Calculated properties

compound & space group & theory & result \\
\hline
RbK2NpF6 & P21/c & r2SCAN shifted to the HSE06 gap & long-wavelength refractive index 1.45; optical permittivity ε$_{opt}$ 2.09; refractive index at 589 nm 1.46; long-wavelength birefringence 0.026; Δn(589 nm) 0.032; lowest photon energy with direct absorption coefficient α$_{dir}$ ≥ 1 μm⁻¹ 4.57 eV \\
foordite SnNb$_{2}$O$_{6}$ & - & PBEsol & formation enthalpy -2.4 eV/atom \\
C$_{8}$H$_{4}$F$_{4}$O & P2$_{1}$/c & r2SCAN+rVV10 & formation enthalpy -0.6 eV/atom \\
Pb$_{2}$Bi$_{2}$Te$_{2}$Se$_{3}$ & P$\bar{3}$m1 & HSE06+D3 & atomic volume 29 Å³/atom \\